Calculated properties

## cubic Cl6 K2 S1 in Fm-3m, cubic
PBEsol+D3(BJ) results
unit-cell volume: 837.2 Å³
number of formula units Z: 4
volume per atom: 23.25 Å³

## orthorhombic Br1 I1 N2 Ti2 in Pmm2, orthorhombic
PET-OMAD-S+D3(BJ) (machine-learned potential) results
unit-cell volume: 108.2 Å³
number of atoms in the cell: 6

## rhombohedral Ga4 P1 Sb3 in R3m, rhombohedral
HSE06 results
unit-cell volume (hexagonal axes, 24 atoms): 641.5 Å³

## rhombohedral W-Co compound WCo in R-3m, rhombohedral
r2SCAN results
unit-cell volume (hexagonal axes): 82.42 Å³
number of atoms in the cell: 6
volume per atom: 13.74 Å³

## Ca2ScTaO6 in P4/mmm
vdW-DF-cx results
unit-cell volume: 128.1 Å³
number of formula units Z: 1

## orthorhombic thallium vanadium oxide TlVO3 in Pbcm, orthorhombic
PET-OMAD-S (machine-learned potential) results
unit-cell volume (Z = 4): 325.7 Å³

## cubic calcium lanthanum gold germanide CaLaAuGe in F-43m, cubic
r2SCAN results
unit-cell volume: 406.7 Å³
number of atoms in the cell: 16

## cubic La-Zn compound LaZn in Pm-3m, cubic
vdW-DF results
unit-cell volume (2 atoms): 56.07 Å³
volume per atom: 28.04 Å³

## In5N3P2 in R-3m
r2SCAN results
unit-cell volume (hexagonal axes): 469.8 Å³
number of formula units Z: 3
volume per atom: 15.66 Å³

## HP3-SiS2
r2SCAN results
unit-cell volume: 268.2 Å³
number of formula units Z: 4
volume per atom: 22.35 Å³

## triclinic tantalum niobium silicide TaNb2Si6 in P1, triclinic
PET-MAD-S 1.6 (machine-learned potential) results
unit-cell volume: 259.2 Å³
number of formula units Z: 2
volume per atom: 14.40 Å³

## Fe2BiSbO8 in Immm
PBEsol results
unit-cell volume (Z = 2): 267.5 Å³
volume per atom: 11.15 Å³

## hexagonal Ru-Cu compound RuCu in P-6m2, hexagonal
r2SCAN results
unit-cell volume (2 atoms): 25.61 Å³

## rhombohedral strontium hafnium oxide SrHfO3 in R-3c, rhombohedral
r2SCAN results
unit-cell volume (hexagonal axes, Z = 6): 411.0 Å³

## rhombohedral Al1 As4 Ga4 P1 in R3m, rhombohedral
GFN1-xTB (tight binding) results
unit-cell volume (hexagonal axes): 697.7 Å³
number of formula units Z: 3

## tetragonal lutetium magnesium germanide Lu2MgGe2 in P4/mbm, tetragonal
r2SCAN results
unit-cell volume: 208.6 Å³
number of atoms in the cell: 10
volume per atom: 20.86 Å³

## rhombohedral C1 O2 in R32, rhombohedral
PBE results
unit-cell volume (hexagonal axes): 253.5 Å³
number of atoms in the cell: 27
volume per atom: 9.390 Å³

## tetragonal Th-Rh-Cd compound Th2Rh2Cd in P4/mbm, tetragonal
rev-vdW-DF2 results
unit-cell volume: 225.4 Å³
number of atoms in the cell: 10

## orthorhombic bismuth copper titanium oxide BiCuTiO4 in Pmc2_1, orthorhombic
r2SCAN+rVV10 results
unit-cell volume: 196.6 Å³
number of formula units Z: 2

## ZrSnPt2S8 in C2/m
r2SCAN results
unit-cell volume (24 atoms): 525.1 Å³

## TlTaF6 in R-3m
HSE06 results
unit-cell volume (hexagonal axes, Z = 3): 446.9 Å³

## tetragonal francium potassium hydride FrK3H4 in I4/mmm, tetragonal
r2SCAN+rVV10 results
unit-cell volume (Z = 2): 409.1 Å³

## EuAuAs in P63/mmc
r2SCAN results
unit-cell volume: 141.9 Å³
number of formula units Z: 2

## cubic BiO2
SCAN results
unit-cell volume: 162.4 Å³
number of atoms in the cell: 12

## orthorhombic lanthanum platinum aluminum silicide La2PtAlSi2 in Imm2, orthorhombic
PBE results
unit-cell volume (Z = 2): 273.1 Å³
volume per atom: 22.76 Å³

## LaRhAl4Si2 in P4/mmm
r2SCAN results
unit-cell volume: 145.1 Å³
number of formula units Z: 1

## PdNiSi2 in Pmn21
SevenNet-0 (machine-learned potential) results
remark: doubtful: it relaxed to a cell whose proportions differ from the given one's by over 8%
unit-cell volume: 108.3 Å³
number of formula units Z: 2

## tetragonal strontium aluminum lead oxide SrAl2PbO6 in P4/mmm, tetragonal
r2SCAN results
unit-cell volume (10 atoms): 107.2 Å³
volume per atom: 10.72 Å³

## cubic barium platinum phosphide BaPtP in P2_13, cubic
PBEsol results
unit-cell volume (Z = 4): 275.0 Å³

## orthorhombic Al3 As2 Ga1 P2 in Cmm2, orthorhombic
MS1 results
unit-cell volume: 350.2 Å³
number of atoms in the cell: 16

## orthorhombic La2 P1 Sb1 Y1 in Pmc2_1, orthorhombic
r2SCAN results
unit-cell volume: 288.1 Å³
number of atoms in the cell: 10

## rhombohedral At2 F1 La1 in R3m, rhombohedral
HSE06+D3 results
unit-cell volume (hexagonal axes, 12 atoms): 400.3 Å³
volume per atom: 33.36 Å³